DFT results

1. La6RuGe2 in P-62m: r2SCAN 5d-projected local density of states at the Fermi level per eV per lanthanum atom 0.78, 4f-projected local density of states at the Fermi level per eV per lanthanum atom 0.10, 4d-projected local density of states at the Fermi level per eV per ruthenium atom 0.50, 4s-projected local density of states at the Fermi level per eV per germanium atom 0.019, 4p-projected local density of states at the Fermi level per eV per germanium atom 0.16
2. hexagonal Ba7 In4 in P-6m2: r2SCAN 5d-projected local density of states at the Fermi level per eV per barium atom 0.49, 5s-projected local density of states at the Fermi level per eV per indium atom 0.009, 5p-projected local density of states at the Fermi level per eV per indium atom 0.68
3. cubic Ga7 Ni3 in Im-3m: r2SCAN 3d-projected local density of states at the Fermi level per eV per nickel atom 0.20, 4s-projected local density of states at the Fermi level per eV per gallium atom 0.046, 4p-projected local density of states at the Fermi level per eV per gallium atom 0.15
4. tetragonal Au1 Zn2 Zr2 in P4/mbm: r2SCAN 4d-projected local density of states at the Fermi level per eV per zirconium atom 1.07, 5d-projected local density of states at the Fermi level per eV per gold atom 0.094, 3d-projected local density of states at the Fermi level per eV per zinc atom 0.021
5. hexagonal ordered Hf₀.₅Ti₀.₅Zn₃ in P-6m2: r2SCAN 5d-projected local density of states at the Fermi level per eV per hafnium atom 1.08, 3d-projected local density of states at the Fermi level per eV per titanium atom 1.70, 3d-projected local density of states at the Fermi level per eV per zinc atom 0.017
6. tetragonal La2 Ni3 Rh1 Sn4 in P-4m2: r2SCAN 5d-projected local density of states at the Fermi level per eV per lanthanum atom 0.72, 4f-projected local density of states at the Fermi level per eV per lanthanum atom 0.081, 3d-projected local density of states at the Fermi level per eV per nickel atom 0.48, 4d-projected local density of states at the Fermi level per eV per rhodium atom 0.63, 5s-projected local density of states at the Fermi level per eV per tin atom 0.031, 5p-projected local density of states at the Fermi level per eV per tin atom 0.35
7. monoclinic Cu3 Pd1 Zr4 in Cm: r2SCAN 4d-projected local density of states at the Fermi level per eV per zirconium atom 1.03, 4d-projected local density of states at the Fermi level per eV per palladium atom 0.18, 3d-projected local density of states at the Fermi level per eV per copper atom 0.13
8. tetragonal Au1 C1 Ir1 Y2 in P4/mmm: r2SCAN 4d-projected local density of states at the Fermi level per eV per yttrium atom 0.35, 5d-projected local density of states at the Fermi level per eV per iridium atom 0.24, 5d-projected local density of states at the Fermi level per eV per gold atom 0.049, 2p-projected local density of states at the Fermi level per eV per carbon atom 0.084
9. cubic Ag1 Pd2 Se4 in Fd-3m: r2SCAN 4d-projected local density of states at the Fermi level per eV per silver atom 0.087, 4d-projected local density of states at the Fermi level per eV per palladium atom 0.60, 4p-projected local density of states at the Fermi level per eV per selenium atom 0.53
10. rhombohedral Ce3 Li1 Na4 S8 in R-3m: r2SCAN 5d-projected local density of states at the Fermi level per eV per cerium atom 0.008, 4f-projected local density of states at the Fermi level per eV per cerium atom 4.57, 3p-projected local density of states at the Fermi level per eV per sulfur atom 0.005
11. YCu5In7 in Imm2: r2SCAN 4d-projected local density of states at the Fermi level per eV per yttrium atom 0.56, 3d-projected local density of states at the Fermi level per eV per copper atom 0.064, 5s-projected local density of states at the Fermi level per eV per indium atom 0.072, 5p-projected local density of states at the Fermi level per eV per indium atom 0.21
12. hexagonal C1 Ga1 Ti1 V1 in P-6m2: r2SCAN 3d-projected local density of states at the Fermi level per eV per titanium atom 0.74, 3d-projected local density of states at the Fermi level per eV per vanadium atom 0.89, 4s-projected local density of states at the Fermi level per eV per gallium atom 0.009, 4p-projected local density of states at the Fermi level per eV per gallium atom 0.13, 2p-projected local density of states at the Fermi level per eV per carbon atom 0.031
13. tetragonal Au4 Co1 Sc5 in P4/mmm: r2SCAN 3d-projected local density of states at the Fermi level per eV per scandium atom 0.68, 3d-projected local density of states at the Fermi level per eV per cobalt atom 0.25, 5d-projected local density of states at the Fermi level per eV per gold atom 0.095
14. hexagonal Cu1 Er1 In1 in P-62m: r2SCAN 5d-projected local density of states at the Fermi level per eV per erbium atom 0.53, 3d-projected local density of states at the Fermi level per eV per copper atom 0.059, 5s-projected local density of states at the Fermi level per eV per indium atom 0.019, 5p-projected local density of states at the Fermi level per eV per indium atom 0.26
15. VRh2Zn in P4/mmm: r2SCAN 3d-projected local density of states at the Fermi level per eV per vanadium atom 1.05, 4d-projected local density of states at the Fermi level per eV per rhodium atom 0.43, 3d-projected local density of states at the Fermi level per eV per zinc atom 0.010
16. orthorhombic In1 La2 Zn2 in Cmmm: r2SCAN 5d-projected local density of states at the Fermi level per eV per lanthanum atom 1.41, 4f-projected local density of states at the Fermi level per eV per lanthanum atom 0.13, 3d-projected local density of states at the Fermi level per eV per zinc atom 0.016, 5s-projected local density of states at the Fermi level per eV per indium atom 0.037, 5p-projected local density of states at the Fermi level per eV per indium atom 0.59
17. TaNb4Ni4P4 in I4/m: r2SCAN 5d-projected local density of states at the Fermi level per eV per tantalum atom 0.35, 4d-projected local density of states at the Fermi level per eV per niobium atom 0.61, 3d-projected local density of states at the Fermi level per eV per nickel atom 0.45, 3p-projected local density of states at the Fermi level per eV per phosphorus atom 0.094
18. monoclinic Se3 V1 in P2₁/m: r2SCAN+rVV10 3d-projected local density of states at the Fermi level per eV per vanadium atom 0.47, 4p-projected local density of states at the Fermi level per eV per selenium atom 0.11
19. Y3Fe2 in P4/mbm: r2SCAN 4d-projected local density of states at the Fermi level per eV per yttrium atom 0.84, 3d-projected local density of states at the Fermi level per eV per iron atom 0.94
20. tetragonal Rh3 Ti1 Zn2 in P4/mmm: r2SCAN 3d-projected local density of states at the Fermi level per eV per titanium atom 0.36, 4d-projected local density of states at the Fermi level per eV per rhodium atom 0.38, 3d-projected local density of states at the Fermi level per eV per zinc atom 0.013
21. trigonal Al2 C2 Hf3 Ta1 in P3m1: r2SCAN 5d-projected local density of states at the Fermi level per eV per hafnium atom 0.46, 5d-projected local density of states at the Fermi level per eV per tantalum atom 0.58, 3p-projected local density of states at the Fermi level per eV per aluminum atom 0.14, 2p-projected local density of states at the Fermi level per eV per carbon atom 0.039
22. AgBi2Se4 in C2/m: r2SCAN+rVV10 4d-projected local density of states at the Fermi level per eV per silver atom 0.57, 6s-projected local density of states at the Fermi level per eV per bismuth atom 0.13, 6p-projected local density of states at the Fermi level per eV per bismuth atom 0.10, 4p-projected local density of states at the Fermi level per eV per selenium atom 0.88
23. tetragonal Fe1 Ni15 V4 in P4/mmm: r2SCAN 3d-projected local density of states at the Fermi level per eV per vanadium atom 2.04, 3d-projected local density of states at the Fermi level per eV per iron atom 0.27, 3d-projected local density of states at the Fermi level per eV per nickel atom 0.50
24. Y3TiAl8 in R3m: r2SCAN 4d-projected local density of states at the Fermi level per eV per yttrium atom 0.67, 3d-projected local density of states at the Fermi level per eV per titanium atom 1.03, 3p-projected local density of states at the Fermi level per eV per aluminum atom 0.16